Calculated properties

At the HSE06+SOC level, n-type conduction in rock-salt lutetium bismuthide shows a S at carrier concentration 1e+18 cm⁻³ and T = 900 K of -19 μV K⁻¹, a S at carrier concentration 1e+19 cm⁻³ and T = 900 K of -19 μV K⁻¹, a S at carrier concentration 1e+20 cm⁻³ and T = 900 K of -20 μV K⁻¹ and a S at carrier concentration 1e+21 cm⁻³ and T = 900 K of -23 μV K⁻¹.